Simulation summary

| crystal | symmetry | system | method | remark | defect formation energy at mid-gap [eV] |
|---|---|---|---|---|---|
| chalcopyrite BeGeN2 | - | antimony dopant on a germanium site (Sb_Ge), equilibrated with the crystal's decomposition phases | r2SCAN with HSE06 band edges | further charges may be stable | 2.79 |
| Al5C3N | P63mc, no. 186 | silicon dopant on a nitrogen site (Si_N), at the defect's most favorable μ limit | r2SCAN with HSE06 band edges | further charges may be stable | 3.01 |
| InAl2Sb3 | Cc, no. 9 | interstitial aluminum (Al_i), at the defect's most favorable μ limit | r2SCAN+rVV10 with HSE06 band edges | further charges may be stable | 2.78 |
| La2O2Se | P-3m1 | N on Se's site, in the growth that favours it most | r2SCAN with HSE06 band edges | - | 1.47 |
| ordered Mg0.75Zn0.25Te | P-43m, no. 215 | nitrogen dopant on a tellurium site (N_Te), at the defect's most favorable μ limit | r2SCAN+rVV10 with HSE06 band edges | further charges may be stable | 1.53 |
| K2NiF4-type strontium orthostannate | I4/mmm, no. 139 | interstitial strontium (Sr_i), at the defect's most favorable μ limit | r2SCAN with HSE06 band edges | further charges may be stable | 2.39 |
| BiCuPtS3 | P212121, no. 19 | sulfur monovacancy (V_S), Wyckoff 4a (0.24, 0.13, 0.91), at the chemical potential limit that most favors the defect | r2SCAN with HSE06 band edges | - | 1.45 |
| KNa2BO3 | Pmmn, no. 59 | fluorine dopant on an oxygen site (F_O), Wyckoff position 2b at (0.25, 0.75, 0.96), most favourable chemical potential limit for the defect | r2SCAN with HSE06 band edges | - | 0.77 |
| xenotime erbium phosphate | - | carbon dopant on an oxygen site (C_O), at the defect's most favorable μ limit | r2SCAN with HSE06 band edges | further charges may be stable | 4.41 |
| cristobalite-like germanium diselenide | I-42d, no. 122 | oxygen dopant on a selenium site (O_Se), at the defect's most favorable μ limit | r2SCAN+rVV10 with HSE06 band edges | - | 0.71 |
| orthorhombic Sb2Se3 | Pnma | As on Sb's site, site 4c at 0.36 0.25 0.96, in the growth that favours it most | r2SCAN+rVV10 with HSE06 band edges | - | 0.09 |
| Cd5OS4 | I-4m2, no. 119 | cobalt dopant on a cadmium site (Co_Cd), Wyckoff site 4e at 0, 0, 0.22, growth conditions giving the lowest defect formation energy | r2SCAN with HSE06 band edges | further charges may be stable | 0.37 |
| marrite (AgPbAsS3) | - | hydrogen interstitial defect (H_i), at the defect's most favorable μ limit | r2SCAN with HSE06 band edges | - | 1.21 |
| rock-salt BaTe | Fm-3m | interstitial Li, in the growth that favours it most | r2SCAN+rVV10 with HSE06 band edges | - | -0.58 |
| ζ-niobium pentoxide | - | lithium interstitial defect (Li_i), at the defect's most favorable μ limit | r2SCAN with HSE06 band edges | further charges may be stable | -1.20 |
| Zr3Sn2Se8 | C2/m, no. 12 | aluminum dopant on a zirconium site (Al_Zr), Wyckoff 2a (0, 0, 0), at the chemical potential limit that most favors the defect | r2SCAN+rVV10 with HSE06 band edges | - | 0.16 |
| orthorhombic perovskite scandium aluminate | - | zirconium dopant on a scandium site (Zr_Sc), at the defect's most favorable μ limit | r2SCAN with HSE06 band edges | further charges may be stable | -0.87 |
| triclinic La2W2O9 | - | magnesium dopant on a lanthanum site (Mg_La), Wyckoff 2i, x = 0.34, y = 0.85, z = 0.74, growth conditions giving the defect its lowest formation energy | r2SCAN with HSE06 band edges | further charges may be stable | 1.92 |
| AgZn2GaSe4 | I-42m, no. 121 | magnesium dopant on a gallium site (Mg_Ga), at the defect's most favorable μ limit | r2SCAN with HSE06 band edges | further charges may be stable | 0.35 |
| AgGaSiS4 | I-4, no. 82 | magnesium dopant on a gallium site (Mg_Ga), at the defect's most favorable μ limit | r2SCAN with HSE06 band edges | further charges may be stable | 0.10 |
| praseodymium oxybromide | P4/nmm, no. 129 | chlorine dopant on an oxygen site (Cl_O), at the defect's most favorable μ limit | r2SCAN+rVV10 with HSE06 band edges | further charges may be stable | 0.17 |
| luzonite-type In0.25Ga0.75P | - | magnesium dopant on an indium site (Mg_In), at the defect's most favorable μ limit | r2SCAN with HSE06 band edges | - | 0.34 |
| Ba2TiOF6 | Cc, no. 9 | hydrogen interstitial defect (H_i), at the defect's most favorable μ limit | r2SCAN with HSE06 band edges | further charges may be stable | -0.52 |
| thortveitite-type scandium pyrogermanate | - | antisite germanium on the scandium sublattice (Ge_Sc), at the defect's most favorable μ limit | r2SCAN with HSE06 band edges | The perfect crystal gains by a distortion that a defect or a carrier set off in another calculation, so it is probably unstable at 0 K, and these numbers are for the undistorted form | 0.35 |
| Cu6Zn3As4S12 | R3, no. 146 | hydrogen interstitial defect (H_i), at the defect's most favorable μ limit | r2SCAN with HSE06 band edges | - | 1.59 |
| CuZnGaSe3 | Cm, no. 8 | copper monovacancy (V_Cu), at the defect's most favorable μ limit | r2SCAN with HSE06 band edges | - | -0.07 |
| LuYO2(O2) | Cm, no. 8 | nitrogen dopant on an oxygen site (N_O), lattice site 2a (0.59 0 0.78), host decomposition products as atomic reservoirs | r2SCAN with HSE06 band edges | further charges may be stable | 4.17 |
| C20H4F10O6 | P21/c, no. 14 | hydrogen monovacancy (V_H), Wyckoff site 4e at 0.15, 0.67, 0.42, growth conditions giving the lowest defect formation energy | r2SCAN+rVV10 with HSE06 band edges | - | 0.70 |
| ordered Mg0.5Cd0.5O | Cm, no. 8 | interstitial oxygen (O_i), at the defect's most favorable μ limit | r2SCAN with HSE06 band edges | - | 2.40 |
| K2AgSb3O9 | Pn-3, no. 201 | antisite potassium on the silver sublattice (K_Ag), at the defect's most favorable μ limit | r2SCAN with HSE06 band edges | - | 0.12 |
| ordered AgAlTe1.5S0.5 | C2, no. 5 | antisite sulfur on the aluminum sublattice (S_Al), at the defect's most favorable μ limit | r2SCAN+rVV10 with HSE06 band edges | further charges may be stable | 2.10 |
| Cu2GaAlTe4 | I-4 | Ga on Cu's site, site 2a at 0 0 0, in the growth that favours it most | r2SCAN+rVV10 with HSE06 band edges | further charges may be stable | 1.51 |